Computed values

1. CuAlS2 (copper aluminum sulfide) [P-4m2], at 3 gigapascals: sX-LDA calculated band gap 2.88 eV; vs experimental value: CuAlS2 (chalcopyrite, I-42d) at ambient pressure: band gap = 3.49 eV
2. Y8SiTe3Se3 [R-3m]: HSE06 calculated band gap with spin-orbit coupling 0.00 eV
3. zinc-blende GaAs [F-43m], In on Ga's site next to interstitial H: HSE06 (remark: shallow levels aren't counted) highest stable charge 1 e, lowest stable charge -1 e
4. ScIn3S6 (scandium indium sulfide) [R-3], under biaxial strain of +1% in the (10-10) plane: r2SCAN mean electron effective mass 0.18 m_e
5. Pd-Sn compound Pd7Sn3 [C2/m]: PET-OMat-S (machine-learned potential) (remark: without LO-TO splitting) highest zone-center phonon frequency 187 cm-1
6. NiSi(001)/Si(001) interface with W substituted for Ni, 1.12 x 10^14 cm^-2: HSE06 (remark: the contact is strongly strained; a lone dopant may differ; an idealized interface; the same calculation in r2SCAN failed its lab check) energy relative to the main interface site (in place of Ni, in the third atomic layer of NiSi) 0.00 eV, energy relative to the main interface site (in place of Ni, in the interior of NiSi) 1.69 eV
7. AgNbO3/CaZrO3 heterojunction, (001) orientation, at the in-plane lattice constant of CaZrO3: a dielectric-dependent hybrid+SOC hole barrier from the first layer into the second 1.309 eV, calculated first layer's gap 2.230 eV, calculated second layer's gap 6.155 eV
8. chalcopyrite ZnSiAs2 [I-42d]: PBE+D3 calculated least direct gap 1.13 eV; vs experimental value: smallest direct gap = 2.13 eV (chalcopyrite, 298 K)